Compound; Space group; Theory; Calculated band gap [eV]
Co2Te2ClBr; Pmm2; rVV10; 0.00